{"formula": "ZnSiAsP", "sg": "Cc", "case": "absolute temperature 600 K", "xc": "r2SCAN meta-GGA", "cubic forces at classical thermal displacements percent of harmonic": 22, "four phonon percent of heat carrying phonons scattering": 12, "tunnelling percent of conductivity": 1}
{"formula": "Cu2ScInO4", "sg": "P-3m1", "case": "absolute temperature 300 K", "xc": "r2SCAN meta-GGA", "cubic forces at classical thermal displacements percent of harmonic": 20, "four phonon percent of heat carrying phonons scattering": 9, "tunnelling percent of conductivity": 1}
{"formula": "BaNb7O9", "sg": "P4/mmm", "case": "absolute temperature 300 K", "xc": "r2SCAN meta-GGA", "cubic forces at classical thermal displacements percent of harmonic": 14, "four phonon percent of heat carrying phonons scattering": 8, "tunnelling percent of conductivity": 2}
{"formula": "CaAs", "sg": "P-62m", "case": "absolute temperature 300 K", "xc": "r2SCAN+rVV10", "cubic forces at classical thermal displacements percent of harmonic": 21, "four phonon percent of heat carrying phonons scattering": 5, "tunnelling percent of conductivity": 5}
{"formula": "Cd2GeAs4", "sg": "Pnma", "case": "absolute temperature 600 K", "xc": "r2SCAN meta-GGA", "cubic forces at classical thermal displacements percent of harmonic": 26, "four phonon percent of heat carrying phonons scattering": 21, "tunnelling percent of conductivity": 12}
{"formula": "LiLa(CN2)2", "sg": "P21/m", "case": "at 300 K", "xc": "r2SCAN meta-GGA", "cubic forces at classical thermal displacements percent of harmonic": 16}
{"formula": "IrSe2F", "sg": "R3m", "case": "absolute temperature 300 K", "xc": "r2SCAN+rVV10", "cubic forces at classical thermal displacements percent of harmonic": 15, "four phonon percent of heat carrying phonons scattering": 25, "tunnelling percent of conductivity": 1}
{"formula": "CuGaSeS", "sg": "Cc", "case": "at 300 K", "xc": "r2SCAN meta-GGA", "cubic forces at classical thermal displacements percent of harmonic": 20, "four phonon percent of heat carrying phonons scattering": 11, "tunnelling percent of conductivity": 2}
{"formula": "ytterbium aluminum borate", "sg": "R32", "case": "absolute temperature 600 K", "xc": "r2SCAN meta-GGA", "cubic forces at classical thermal displacements percent of harmonic": 17, "four phonon percent of heat carrying phonons scattering": 11, "tunnelling percent of conductivity": 31}
{"formula": "AgCuAl2O4", "sg": "P-6m2", "case": "at 600 K", "xc": "r2SCAN meta-GGA", "cubic forces at classical thermal displacements percent of harmonic": 19, "four phonon percent of heat carrying phonons scattering": 14, "tunnelling percent of conductivity": 3}
{"formula": "Sr3Si2As4", "sg": "C2/c", "case": "absolute temperature 300 K", "xc": "r2SCAN+rVV10", "cubic forces at classical thermal displacements percent of harmonic": 19, "four phonon percent of heat carrying phonons scattering": 8, "tunnelling percent of conductivity": 6}
{"formula": "Mg2PN3", "sg": "Cmc21", "case": "at 600 K", "xc": "r2SCAN meta-GGA", "cubic forces at classical thermal displacements percent of harmonic": 18, "four phonon percent of heat carrying phonons scattering": 11, "tunnelling percent of conductivity": 6}
{"formula": "BaCdO2", "sg": "Pnma", "case": "absolute temperature 300 K", "xc": "r2SCAN meta-GGA", "cubic forces at classical thermal displacements percent of harmonic": 22, "four phonon percent of heat carrying phonons scattering": 7, "tunnelling percent of conductivity": 9}
{"formula": "LaTeF", "sg": "P6_3/mmc", "case": "absolute temperature 600 K", "xc": "r2SCAN meta-GGA", "cubic forces at classical thermal displacements percent of harmonic": 23, "four phonon percent of heat carrying phonons scattering": 22, "tunnelling percent of conductivity": 6}
{"formula": "Zr3GeO8", "sg": "I-42m", "case": "absolute temperature 600 K", "xc": "r2SCAN meta-GGA", "cubic forces at classical thermal displacements percent of harmonic": 18, "four phonon percent of heat carrying phonons scattering": 15, "tunnelling percent of conductivity": 29}
{"formula": "BaCuScTe2Se", "sg": "Cmcm", "case": "absolute temperature 600 K", "xc": "r2SCAN+rVV10", "cubic forces at classical thermal displacements percent of harmonic": 29, "four phonon percent of heat carrying phonons scattering": 16, "tunnelling percent of conductivity": 18}